Simulation summary

At the revTPSS level, Ga3In8Ni28MgN8 [Pm, No. 6] shows a volume of the conventional unit cell of 549.6 Å³, a number of atoms in the cell of 48 and a volume per atom of 11.45 Å³.
At the DFT (r2SCAN) level, ReRuAlO6 [P4_2nm, No. 102] shows a volume of the conventional unit cell (Z = 2) of 178.9 Å³ and a volume per atom of 9.940 Å³.
According to PET-OMAD-S (machine-learned potential), Cd3STe2 [I-4m2, No. 119] has a volume of the conventional unit cell (12 atoms) of 369.6 Å³.
According to rev-vdW-DF2, TeSe5 [C2, No. 5] has a volume of the conventional unit cell (Z = 2) of 317.6 Å³ and a volume per atom of 26.47 Å³.
According to SevenNet-l3i5 (machine-learned potential), ordered FeGe0.25Si0.75 [R3, No. 146] has a volume of the conventional unit cell (hexagonal axes, 24 atoms) of 272.1 Å³ and a volume per atom of 11.34 Å³.
At the r2SCAN+rVV10 level, SnGeSe2 [Pmc2_1, No. 26] shows a volume of the conventional unit cell of 202.6 Å³, a number of formula units Z of 2 and a volume per atom of 25.32 Å³.
According to revTPSS, InScY2N [P4/mmm, No. 123] has a volume of the conventional unit cell (Z = 1) of 102.9 Å³.
At the DFT (r2SCAN) level, ordered Hf0.25Zr0.75O2 [P422, No. 89] shows a volume of the conventional unit cell (12 atoms) of 133.0 Å³.
At the vdW-DF2 level, Ar [Pm-3n] shows a volume of the conventional unit cell (8 atoms) of 289.4 Å³ and a volume per atom of 36.17 Å³.
According to hybrid DFT (HSE06), Sn5TiO12 [Pc, No. 7] has a volume of the conventional unit cell (Z = 2) of 423.7 Å³ and a volume per atom of 11.77 Å³.
According to DFT (r2SCAN), Sn2Mg6Ge [P-3m1, No. 164] has a volume of the conventional unit cell of 219.1 Å³ and a number of formula units Z of 1.
According to TM, trigonal BaSi2 [P-3m1, No. 164] has a volume of the conventional unit cell of 73.21 Å³, a number of atoms in the cell of 3 and a volume per atom of 24.40 Å³.
According to BLYP, alpha-MoB2 [P6/mmm] has a volume of the conventional unit cell of 27.48 Å³ and a number of formula units Z of 1.
According to RPBE, PtTi3Si4 [Pm, No. 6] has a volume of the conventional unit cell of 122.0 Å³ and a number of atoms in the cell of 8.
At the Stillinger-Weber (force field) level, Cd5SSe2Te2 [Imm2, No. 44] shows a volume of the conventional unit cell of 589.3 Å³ and a number of formula units Z of 2.
At the DFT (LDA) level, MnPtAgGe [F-43m] shows a volume of the conventional unit cell of 237.5 Å³, a number of formula units Z of 4 and a volume per atom of 14.85 Å³.
According to r2SCAN+D3(BJ), GaTlMg2Li2O6 [C2, No. 5] has a volume of the conventional unit cell (24 atoms) of 234.1 Å³.
At the r2SCAN+rVV10 level, CsCuCl2F [Fmmm] shows a volume of the conventional unit cell (40 atoms) of 929.6 Å³.
At the DFT (r2SCAN) level, CoMn2Ca2Si3 [P4/nmm, No. 129] shows a volume of the conventional unit cell (16 atoms) of 284.3 Å³ and a volume per atom of 17.77 Å³.
At the DFT (r2SCAN) level, monoclinic Cu2SiS3 [Cc, No. 9] shows a volume of the conventional unit cell of 418.1 Å³ and a number of formula units Z of 4.
At the MACE-MPA-0+D3(BJ) (machine-learned potential) level, Mg3Al2O6 [R3m] shows a volume of the conventional unit cell (hexagonal axes, 33 atoms) of 353.9 Å³.
At the r2SCAN+rVV10 level, P4S10 [P-1, No. 2] shows a volume of the conventional unit cell of 698.3 Å³ and a number of formula units Z of 2.
At the DFT (PBEsol) level, ordered Ta0.4Nb0.6C [P-6m2, No. 187] shows a volume of the conventional unit cell (10 atoms) of 113.4 Å³.
According to DFT (r2SCAN), LaSbO4 [I4_1/a, No. 88] has a volume of the conventional unit cell of 345.0 Å³ and a number of formula units Z of 4.